* Al0.9375In0.0625As/In0.25Ga0.75As0.75P0.25 interface, pseudomorphic on GaAs(001): HSE06 + SOC electron barrier from the first layer into the second -0.209 eV, hole barrier from the first layer into the second -0.485 eV, theoretical first layer's gap 1.923 eV, theoretical second layer's gap 1.229 eV